TiHf₃N₂ (space group Amm2, no. 38), biaxially strained by -0.5% in the (001) plane / r2SCAN / mean density of states in a window of roughly ±0.2 eV centred on EF: 0.411 states/eV per atom / total energy per atom referenced to zero strain: 1.145 meV per atom / average in-plane stress (σxx + σyy)/2 (tensile > 0): -2.426 GPa
WCa₃O₆ (space group C2/m, no. 12) / AK13 / ε∞ (isotropic average): 3.809 / mean long-wavelength refractive index: 1.952
ZnMg₅O₆ (space group C2/m, no. 12), Zn_{Mg} defect, Wyckoff site 4g, x = 0, y = 0.33, z = 0, growth conditions minimizing the defect's E_form / r2SCAN with HSE06 band edges / formation energy with the Fermi level at midgap: 0.28 eV
amorphous Ag₀.₀₅Si₀.₂₃Sb₀.₂₁Te₀.₅₁ / r2SCAN+rVV10 (remark: a learned potential made the glass; this method failed its lab check; its conductivities tend to be low) / κAF at 300 K: 0.127 W m-1 K-1 / thermal diffusivity α at 300 K: 0.106 mm²/s
VZrTiS₆ (space group P3m1, no. 156) / LDA / total magnetic moment per atom: 0.1 μB per atom
2H-AlN, uniaxially strained by +0.5% along [0001] / PBEsol / lowest optical phonon frequency at Γ (imaginary shown as negative): 233.6 1/cm / isotropic average of the lattice thermal conductivity tensor at 300 K: 299.8 W m-1 K-1 / phonon thermal conductivity perpendicular to the c-axis at 300 K: 311.3 W m-1 K-1 / lattice thermal conductivity κL along c at 300 K: 276.8 W m-1 K-1 / lattice thermal conductivity (κxx + κyy + κzz)/3 at 300 K with one isotope per element: 300.1 W m-1 K-1 [expt.: unstrained AlN (P63mc): thermal conductivity = 170 W/(m K) (manufacturer's data), thermal conductivity = 260 W/(m K) (ceramic, >99.8% purity); unstrained AlN (hexagonal, P63mc): thermal conductivity = 285 W/(m K)]
W₂AlRbO₈ (space group P3̄m1, no. 164) / r2SCAN / E_hull: 14 meV per atom / cohesive energy: 6.14 eV per atom / ρ: 5.01 g/cc / energy of formation including the spin-orbit interaction: -2.548 eV per atom
AuLaSb (space group P3m1, no. 156) / r2SCAN / lowest optical phonon frequency at Γ (imaginary shown as negative): 71.05 1/cm
Mo₂MnO₈ (space group P1̄, no. 2) / HSE06 / theoretical bandgap energy: 3.3 eV
3C-SiC, Rh_{Si} defect, in the growth regime where the defect forms most readily / r2SCAN with HSE06 band edges (remark: further charges may be stable) / formation energy at the VBM for charge state +1: 3.11 eV / formation energy at the VBM for charge state 0: 4.63 eV / formation energy at the VBM for charge state -1: 7.29 eV
CoZn (space group Pm-3m) / r2SCAN+SOC (remark: doubtful) / max. atomic spin moment ms: 1.185 μ_B
Cu₂MgLa₃ (space group P4/mmm, no. 123) / r2SCAN / ρ × λ (worst axis): 24.4 ×10⁻¹⁶ Ω m²
BiAg₄P₁₀ (space group R3m, no. 160) / r2SCAN / P 3p PDOS per atom integrated over occupied states: 3.5 / P 3p-band center vs. EF (occupied states): -4.87 eV
SrTeO4 (space group Pbcn), Li on Sr's site / r2SCAN with HSE06 band edges / (-1/0) level relative to the valence band maximum: 1.84 eV / (-1/0) level's depth below the conduction band minimum: 2.48 eV
C9H12N2O3 (space group P-1) / r2SCAN+rVV10 / K0: 15 GPa
tetragonal Ba₄As₂O(001)/matlockite-type NdOCl(001) stack / r2SCAN+rVV10 / work of separation per unit area: 0.26 J/m² / minimum distance across the interface d_min: 3.29 angstrom / interface dipole potential: -0.34 eV
Ba3Pd4In7 (space group C2/m) / r2SCAN / mean net atomic charge of Ba from Bader analysis: 1.20 e / mean net atomic charge of Pd from Bader analysis: -0.93 e / mean net atomic charge of In from Bader analysis: 0.02 e
V2MoO8 (space group P21/m) / HSE06+D3 (remark: near a switch in D3) / B (HSE06): 59 GPa / shear modulus (HSE06): 39 GPa / HSE06 Young's modulus: 97 GPa
ZnMgO₂ (space group I4̄2d, no. 122) / r2SCAN / B/G ratio: 3.01 / longitudinal sound velocity vL: 6.79 km s⁻¹ / transverse sound velocity: 3.26 km s⁻¹ / Debye velocity: 3.66 km s⁻¹ / Debye temp.: 479 K / minimum lattice thermal conductivity κ_min: 1.4 W m-1 K-1
Pt₃Lu₅ (space group P6₃/mcm, no. 193) / r2SCAN / mean Lu Bader volume: 16.8 Å3 / mean Pt Bader volume: 30.9 Å3
zinc-blende GaAs (space group F4̄3m, no. 216), O_{As}-As_{Ga} pair / HSE06 / metastable (-1/0) level relative to the valence band maximum: 1.04 eV / metastable (-1/0) level's depth below the conduction band minimum: 0.31 eV
MgSrBaSbAs (space group Cmc2₁, no. 36) / r2SCAN+rVV10 / mass-specific isochoric heat capacity at 298 K: 0.270 J/g·K
Au₂ScCaGe₂ (space group P3̄m1, no. 164) / MACE-MPA-0 (machine-learned potential) / isotropic shear modulus μ (Hill approximation): 34.78 GPa / Young's modulus (Voigt–Reuss–Hill average): 89.68 GPa / elastic tensor component C11: 156.5 GPa / elastic tensor component C12: 76.10 GPa / elastic tensor component C13: 34.72 GPa / elastic tensor component C33: 83.84 GPa
CuLa₆Te₅ (space group C2/m, no. 12) / r2SCAN+rVV10 / Fermi-level density of states g(EF) in the presence of SOC: 0.58 per eV per atom